Ag2ZnSnS3Se [P1] / HSE06 / volume of the conventional unit cell: 192.7 Å³ / number of atoms in the cell: 8 / volume per atom: 24.09 Å³
geversite (PtSb2) / r²SCAN / volume of the conventional unit cell (Z = 4): 274.8 Å³ / volume per atom: 22.90 Å³
CaSn3O7 [Cc] / HSEsol / volume of the conventional unit cell: 523.6 Å³ / number of atoms in the cell: 44
ordered RbSe0.5S0.5 [Cmcm] / r2SCAN+rVV10 / volume of the conventional unit cell (16 atoms): 539.8 Å³
LiNb3O8 [P21/c] / r2SCAN0 / volume of the conventional unit cell (Z = 4): 539.5 Å³ / volume per atom: 11.24 Å³
LiCdBN2 [I-4m2] / r2SCAN+rVV10 / volume of the conventional unit cell (10 atoms): 147.2 Å³
NiFe [P-6m2] / PBE / volume of the conventional unit cell (2 atoms): 22.60 Å³
GaAlPAs [Pmm2] / PET-MAD-S 1.6 (machine-learned potential) / volume of the conventional unit cell: 86.47 Å³ / number of atoms in the cell: 4
SrHoCuS3 [Cmcm] / r²SCAN / volume of the conventional unit cell: 517.2 Å³ / number of atoms in the cell: 24 / volume per atom: 21.55 Å³
double perovskite LiLa2NbO6 / MACE-MPA-0 (machine-learned potential) / volume of the conventional unit cell: 265.7 Å³ / number of formula units Z: 2
CaPt2Al [R-3m] / r²SCAN / volume of the conventional unit cell (hexagonal axes, Z = 3): 240.8 Å³
MgTaCo2 [Fm-3m] / r²SCAN / volume of the conventional unit cell (Z = 4): 216.3 Å³
PtGeSb [P21/c] / PET-MAD-S 1.6 (machine-learned potential) / volume of the conventional unit cell: 249.2 Å³ / number of atoms in the cell: 12
MgPbSnS3 [P3m1] / PBEsol / volume of the conventional unit cell (Z = 1): 134.1 Å³
Ni4Pt4Cu5 [I4/m] / r²SCAN / volume of the conventional unit cell (Z = 2): 325.3 Å³
MnPdCl6 [R-3] / r2SCAN+U / volume of the conventional unit cell (hexagonal axes, Z = 3): 531.4 Å³